First-principles data

At the r2SCAN+rVV10 level, Sr2Cd2I in P6_3/mmc, no. 194 shows a cell volume V of 355.2 Å³ and a number of formula units Z of 2.
At the MACE-MPA-0 (machine-learned potential) level, ZrRu4Al3 in P4/mmm, no. 123 shows a unit-cell volume (8 atoms) of 118.1 Å³.
According to SevenNet-l3i5 (machine-learned potential), ordered MgSi0.5Ge0.5O3 in C2/m, no. 12 has a cell volume V of 177.8 Å³, a number of atoms in the cell of 20 and a volume per atom of 8.892 Å³.
At the PET-MAD-S 1.6 (machine-learned potential) level, Ag2CuIn in I-4m2, no. 119 shows a conventional cell volume of 134.7 Å³, a number of formula units Z of 2 and a volume per atom of 16.84 Å³.
At the r²SCAN level, TiBi2H in R3m, no. 160 shows a unit cell volume (hexagonal axes) of 253.9 Å³ and a number of formula units Z of 3.
At the r²SCAN level, Zr3NiBi7 in Pnma, no. 62 shows a cell volume (Z = 4) of 1116 Å³ and a volume per atom of 25.37 Å³.
At the PBEsol level, Tl2InBr3 in Cmmm shows a cell volume of 356.0 Å³ and a number of atoms in the cell of 12.
At the PET-OMat-S (machine-learned potential) level, GaFe3O6 in R3, no. 146 shows a conventional cell volume (hexagonal axes, 30 atoms) of 314.1 Å³ and a volume per atom of 10.47 Å³.
According to r²SCAN, SrH4O2BrCl in Cm, no. 8 has a unit-cell volume of 326.2 Å³ and a number of atoms in the cell of 18.
At the HSE06 level, VSn2 in Fddd, no. 70 shows a cell volume V of 950.8 Å³ and a number of atoms in the cell of 48.
According to r²SCAN, Ba3SrCl8 in Pm-3m has a volume of the unit cell (12 atoms) of 381.3 Å³.
According to r²SCAN, AgNbF6 in R-3, no. 148 has a volume of the conventional unit cell (hexagonal axes, Z = 3) of 385.0 Å³.
According to PBE, IrNiCu2Al4 in Cmmm, no. 65 has a unit cell volume of 210.5 Å³, a number of atoms in the cell of 16 and a volume per atom of 13.16 Å³.
At the r²SCAN level, TiCu2Si2 in I4/mmm, no. 139 shows a cell volume V (Z = 2) of 134.3 Å³.
According to HSE06, GdOH in P4/nmm has a conventional cell volume of 67.85 Å³ and a number of formula units Z of 2.
According to r²SCAN, Y2MoNbSi2 in P-4m2, no. 115 has a unit-cell volume (Z = 1) of 120.7 Å³.